Calculated properties

Task: estimate the r2SCAN result for O12Ra3SrW2Zn2 [R3m, no. 160].
Answer: hole mass (in the ab plane) 1.3 m_e and hole mass (along c) 1.4 m_e